{"formula": "monoclinic B11H6NO18", "sg": "C2/c", "xc": "r²SCAN+rVV10 shifted to the HSE06 gap", "RI at 589 nm (vibration direction 52° from a)": 1.48, "refractive index nb at 589 nm": 1.51, "refractive index at 34° from [001] at a wavelength of 589 nm": 1.58}
{"formula": "Ta3TeBr7", "sg": "Cm", "xc": "r²SCAN+rVV10 shifted to the HSE06 gap", "refractive index at 63° from [001] at a wavelength of 589 nm": 2.45, "refractive index nb at 589 nm": 2.48, "RI at 589 nm (vibration direction 22° from a)": 2.50}
{"formula": "triclinic O10UV3", "sg": "P-1", "xc": "r²SCAN+U shifted to the HSE06 gap", "refractive index at 35° from [001] at a wavelength of 589 nm": 2.55, "refractive index for 589 nm light polarised at an angle of 8° to the b-axis": 2.56, "RI at 589 nm (vibration direction 34° from a)": 2.66}
{"formula": "orthorhombic Bi3Cl4LuO4", "sg": "Amm2", "xc": "r²SCAN shifted to the HSE06 gap with spin–orbit coupling", "real part of the refractive index for E ∥ a at 589 nm": 2.44, "refractive index nb at 589 nm": 2.45, "refractive index along the c axis at 589 nm": 2.26}
{"formula": "monoclinic BrCl2GaSn", "sg": "P2_1/m", "xc": "r²SCAN+rVV10 shifted to the HSE06 gap", "RI at 589 nm (vibration direction 47° from a)": 2.13, "refractive index nb at 589 nm": 2.20, "refractive index at 31° from [001] at a wavelength of 589 nm": 2.23}
{"formula": "monoclinic BaLa2O14Te5", "sg": "C2/c", "xc": "r²SCAN shifted to the HSE06 gap", "RI at 589 nm (vibration direction 8° from a)": 2.02, "refractive index nb at 589 nm": 2.05, "RI at 589 nm (close to the ab-plane normal)": 2.11}
{"formula": "tetragonal AgCd2GaS4", "sg": "I-42m", "xc": "r²SCAN shifted to the HSE06 gap", "ordinary refractive index at 589 nm": 2.54, "refractive index along the c axis at 589 nm": 2.60}
{"formula": "trigonal Cl9Ge2PbRb3", "sg": "P-3m1", "xc": "r²SCAN shifted to the HSE06 gap with spin–orbit coupling", "ordinary refractive index at 589 nm": 2.49, "refractive index along the c axis at 589 nm": 2.55}
{"formula": "orthorhombic CrF5Ga", "sg": "Immm", "xc": "r²SCAN+U shifted to the HSE06 gap", "real part of the refractive index for E ∥ a at 589 nm": 1.46, "refractive index nb at 589 nm": 1.46, "refractive index along the c axis at 589 nm": 1.47}
{"formula": "monoclinic Cl2N2Pb", "sg": "C2/m", "xc": "r²SCAN+rVV10 shifted to the HSE06 gap", "refractive index at 23° from [001] at a wavelength of 589 nm": 1.78, "refractive index nb at 589 nm": 1.86, "RI at 589 nm (vibration direction 14° from a)": 1.89}
{"formula": "SbF3", "sg": "R-3", "xc": "r²SCAN+rVV10 shifted to the HSE06 gap", "ordinary refractive index at 589 nm": 1.59, "refractive index along the c axis at 589 nm": 1.53, "observed": "SbF3 (Ama2): refractive index 1.667 (at 589 nm, greatest principal value), refractive index 1.574 (at 589 nm, least principal value)"}
{"formula": "AcFePuO6", "sg": "P312", "xc": "r²SCAN+U shifted to the HSE06 gap", "ordinary refractive index at 589 nm": 2.31, "refractive index along the c axis at 589 nm": 2.07}
{"formula": "C2H8Hg3NSb3Se8", "sg": "Aem2", "xc": "r²SCAN+rVV10 shifted to the HSE06 gap", "real part of the refractive index for E ∥ a at 589 nm": 2.98, "refractive index nb at 589 nm": 2.88, "refractive index along the c axis at 589 nm": 3.00}
{"formula": "monoclinic Br6PbPd", "sg": "C2/c", "xc": "r²SCAN+rVV10 shifted to the HSE06 gap", "RI at 589 nm (vibration direction 12° from a)": 3.90, "refractive index at 14° from [001] at a wavelength of 589 nm": 3.71, "refractive index nb at 589 nm": 4.30}
{"formula": "Na2Zn2TeO6", "sg": "C2/m", "xc": "r²SCAN shifted to the HSE06 gap", "RI (λ = 589 nm, ⊥ ab plane)": 1.74, "real part of the refractive index for E ∥ a at 589 nm": 1.82, "refractive index nb at 589 nm": 1.83}
{"formula": "K2AtF", "sg": "P4/nmm", "xc": "r²SCAN shifted to the HSE06 gap with spin–orbit coupling", "ordinary refractive index at 589 nm": 1.79, "refractive index along the c axis at 589 nm": 1.76}